Calculated properties

According to DFT (r2SCAN), TaTi₂Mo₅ in Fmmm, no. 69 has a volume of the conventional unit cell (32 atoms) of 508.2 Å³ and a volume per atom of 15.88 Å³.
According to r2SCAN+rVV10, K₂PdC₆Sb₂ in P3̄m1, no. 164 has a unit-cell volume (11 atoms) of 201.2 Å³.
According to hybrid DFT (HSE06), PbCdSn₂Se₄ in P2/m, no. 10 has a unit cell volume (Z = 1) of 213.5 Å³.
According to PET-OMat-S (machine-learned potential), Hf₂TiV₆Mn₃ in Immm, no. 71 has a unit cell volume of 342.5 Å³ and a number of atoms in the cell of 24.
At the DFT (PBE) level, Cd₃In₂SiO₈ in Cm, no. 8 shows a unit cell volume (28 atoms) of 386.4 Å³.
At the hybrid DFT (HSE06) level, CaAlGeH in P3m1, no. 156 shows a volume of the unit cell (4 atoms) of 71.24 Å³.
According to GFN1-xTB (tight binding), In4Al3P7 in R3m has a conventional cell volume (hexagonal axes) of 1016 Å³ and a number of atoms in the cell of 42.
At the DFT (r2SCAN) level, Ti₅N₂ in C2/c, no. 15 shows a volume of the unit cell (Z = 4) of 367.4 Å³.
According to DFT (r2SCAN), Ti₄RuAu in P4/mmm, no. 123 has a cell volume V (6 atoms) of 96.71 Å³ and a volume per atom of 16.12 Å³.
According to DFT (PBEsol), BaAg₂TiSe₄ in I222, no. 23 has a cell volume V of 415.4 Å³ and a number of formula units Z of 2.
At the DFT (r2SCAN) level, ordered YTa₀.₇₅Nb₀.₂₅O₄ in C2, no. 5 shows a cell volume V of 589.6 Å³, a number of atoms in the cell of 48 and a volume per atom of 12.28 Å³.
According to DFT (r2SCAN), MgHfIn in P6₃/mmc, no. 194 has a cell volume V of 126.2 Å³ and a number of formula units Z of 2.
According to DFT (r2SCAN), TiNbN₂ in P4/mmm, no. 123 has a volume of the unit cell (Z = 1) of 40.72 Å³.
According to SevenNet-l3i5 (machine-learned potential), TiVSi₄ in Amm2, no. 38 has a unit cell volume of 165.9 Å³, a number of formula units Z of 2 and a volume per atom of 13.82 Å³.
According to HISS, Fe₃Pt₆MnNi₂ in C2/m, no. 12 (remark: not the ground state; doubtful: it relaxed to a cell whose proportions differ from the given one's by over 8%) has a volume of the unit cell (Z = 2) of 344.0 Å³.
At the DFT (r2SCAN) level, Co3Pt4Cu in I4/mmm shows a cell volume (Z = 2) of 217.1 Å³.